First-principles data

With r2SCAN+rVV10, we obtain for C12H16Br2O2 (P-1, no. 2) a formation energy relative to the convex hull of 165 meV per atom, a cohesive energy of the solid of 4.52 eV/atom and a theoretical density of 1.89 g/cm³. Calculations on MnCdH2F8 (C2/m, no. 12) with r2SCAN+U+rVV10 yield a formation energy relative to the convex hull of 60 meV per atom and a theoretical density of 3.81 g/cm³. With DFT-r2SCAN, we obtain for AuKCs2F6 (Fm-3m, no. 225) a formation energy relative to the convex hull of 25 meV per atom, a cohesive energy of the solid of 3.40 eV/atom, a theoretical density of 5.12 g/cm³ and a ΔEf with SOC of -2.321 eV/atom. With DFT-r2SCAN, we obtain for Li4O3H3Br (P2_1/m, no. 11) a formation energy relative to the convex hull of 0.0 meV per atom, a cohesive energy of the solid of 3.78 eV/atom and a theoretical density of 2.00 g/cm³. When Li4O3H3Br (phase not stated) is measured, the density is 1.85 g/cm³ (solid close to peritectic temperature (289 C)). Calculations on Ce3LaNa4S8 (R-3m, no. 166) with DFT-r2SCAN yield a formation energy relative to the convex hull of 0.0 meV per atom, a cohesive energy of the solid of 4.84 eV/atom and a theoretical density of 3.76 g/cm³. Calculations on HoRbCs2Cl6 (P2_1/c, no. 14) with r2SCAN+rVV10 (remark: 4f levels left out) yield a formation energy relative to the convex hull of 15 meV per atom and a theoretical density of 3.45 g/cm³. With DFT-r2SCAN, we obtain for Bi3TiSbO9 (P21) a formation energy relative to the convex hull of 5 meV per atom, a cohesive energy of the solid of 4.67 eV/atom, a theoretical density of 8.37 g/cm³ and a ΔEf with SOC of -1.729 eV/atom. With r2SCAN+U, we obtain for K3PuNb2O9 (P-3m1) a formation energy relative to the convex hull of 31 meV per atom and a theoretical density of 5.61 g/cm³. Calculations on CuBF4 (P21/c) with DFT-r2SCAN yield a formation energy relative to the convex hull of 70 meV per atom, a cohesive energy of the solid of 4.67 eV/atom and a theoretical density of 3.51 g/cm³. With r2SCAN+rVV10, we obtain for MgBa2As2 (Cmc2_1, no. 36) a formation energy relative to the convex hull of 0.0 meV per atom, a cohesive energy of the solid of 3.75 eV/atom and a theoretical density of 4.62 g/cm³. With r2SCAN+rVV10, we obtain for YInSeS (R3m) a formation energy relative to the convex hull of 86 meV per atom, a cohesive energy of the solid of 4.74 eV/atom and a theoretical density of 4.82 g/cm³. With DFT-r2SCAN, we obtain for N-Nb2O5 a formation energy relative to the convex hull of 0.0 meV per atom, a cohesive energy of the solid of 6.75 eV/atom and a theoretical density of 4.46 g/cm³. Measurements on Nb2O5 (monoclinic) find a density of 4.6 g/cm³. Measurements on Nb2O5 (phase not stated) find a cohesive energy of 6.85 eV per atom (atomization enthalpy at 298 K, from measured heats, thermochemical cycle). With DFT-r2SCAN, we obtain for VAgF6 (C2/m, no. 12) a formation energy relative to the convex hull of 9 meV per atom, a cohesive energy of the solid of 4.15 eV/atom and a theoretical density of 3.93 g/cm³. Calculations on Tl2Hg2PdCl8 (C2/m) with r2SCAN+rVV10 yield a formation energy relative to the convex hull of 0.0 meV per atom, a cohesive energy of the solid of 2.59 eV/atom, a theoretical density of 5.87 g/cm³ and a ΔEf with SOC of -0.934 eV/atom. With DFT-r2SCAN, we obtain for dolomite-type BaTiB2O6 a formation energy relative to the convex hull of 0.0 meV per atom, a cohesive energy of the solid of 6.67 eV/atom and a theoretical density of 4.18 g/cm³. Calculations on Gd(SH)2Br (P21/m) with r2SCAN+rVV10 yield a formation energy relative to the convex hull of 0.0 meV per atom, a cohesive energy of the solid of 4.00 eV/atom and a theoretical density of 4.30 g/cm³. Calculations on CuPtIrS4 (Imma) with DFT-r2SCAN yield a formation energy relative to the convex hull of 0.0 meV per atom, a cohesive energy of the solid of 4.58 eV/atom, a theoretical density of 7.89 g/cm³ and a ΔEf with SOC of -0.511 eV/atom. With r2SCAN+rVV10, we obtain for SnIn2Te (I-42d, no. 122) a formation energy relative to the convex hull of 21 meV per atom, a cohesive energy of the solid of 3.02 eV/atom, a theoretical density of 5.51 g/cm³ and a ΔEf with SOC of -0.198 eV/atom. With DFT-r2SCAN, we obtain for Fr3B12H12At (R-3m, no. 166) a formation energy relative to the convex hull of 4 meV per atom, a theoretical density of 3.95 g/cm³ and a ΔEf with SOC of -0.484 eV/atom. With r2SCAN+rVV10, we obtain for RbGdMnS3 (Cmcm) a formation energy relative to the convex hull of 12 meV per atom, a cohesive energy of the solid of 4.75 eV/atom and a theoretical density of 4.17 g/cm³. With r2SCAN+rVV10, we obtain for Sn2PuNaCl8 (P-1, no. 2) a formation energy relative to the convex hull of 58 meV per atom, a cohesive energy of the solid of 3.61 eV/atom, a theoretical density of 3.82 g/cm³ and a ΔEf with SOC of -1.731 eV/atom. Calculations on Ga2LiKBr8 (R-3, no. 148) with r2SCAN+rVV10 yield a formation energy relative to the convex hull of 12 meV per atom, a cohesive energy of the solid of 2.98 eV/atom and a theoretical density of 3.87 g/cm³. With DFT-r2SCAN, we obtain for Bi2InTaO7 (Imma) a formation energy relative to the convex hull of 54 meV per atom, a cohesive energy of the solid of 5.15 eV/atom, a theoretical density of 9.05 g/cm³ and a ΔEf with SOC of -1.892 eV/atom. With DFT-r2SCAN, we obtain for KTeO2F (P2_1/c, no. 14) a formation energy relative to the convex hull of 0.0 meV per atom, a cohesive energy of the solid of 3.77 eV/atom, a theoretical density of 3.95 g/cm³ and a ΔEf with SOC of -1.818 eV/atom. Calculations on Ti(IO3)2F2 (P21) with r2SCAN+rVV10 yield a formation energy relative to the convex hull of 0.0 meV per atom, a cohesive energy of the solid of 3.93 eV/atom, a theoretical density of 4.75 g/cm³ and a ΔEf with SOC of -1.497 eV/atom. With DFT-r2SCAN, we obtain for Cu2LiF5 (Cmcm, no. 63) a formation energy relative to the convex hull of 49 meV per atom, a cohesive energy of the solid of 3.84 eV/atom and a theoretical density of 3.98 g/cm³. Calculations on Ga2MnS4 (I-42m, no. 121) with DFT-r2SCAN yield a formation energy relative to the convex hull of 11 meV per atom, a cohesive energy of the solid of 3.87 eV/atom and a theoretical density of 3.54 g/cm³. When Ga2MnS4 (α, C2/c) is measured, the density is 3.6 g/cm³ (X-ray density). With r2SCAN+U, we obtain for RhFe2Sr3O9 (P-3m1, no. 164) a formation energy relative to the convex hull of 13 meV per atom and a theoretical density of 5.66 g/cm³. With r2SCAN+rVV10, we obtain for ScRb3Sb2 (Ibam, no. 72) a formation energy relative to the convex hull of 0.0 meV per atom, a cohesive energy of the solid of 2.81 eV/atom, a theoretical density of 3.53 g/cm³ and a ΔEf with SOC of -0.756 eV/atom. Calculations on CeRbSi2O6 (C2/c, no. 15) with r2SCAN+U yield a formation energy relative to the convex hull of 41 meV per atom and a theoretical density of 4.34 g/cm³. With DFT-r2SCAN, we obtain for Mo5VCu6AgO24 (P1, no. 1) a formation energy relative to the convex hull of 13 meV per atom, a cohesive energy of the solid of 5.06 eV/atom and a theoretical density of 4.53 g/cm³. With r2SCAN+rVV10, we obtain for PuBr2F (P6_3/mmc, no. 194) a formation energy relative to the convex hull of 0.0 meV per atom, a cohesive energy of the solid of 4.59 eV/atom, a theoretical density of 6.90 g/cm³ and a ΔEf with SOC of -2.676 eV/atom.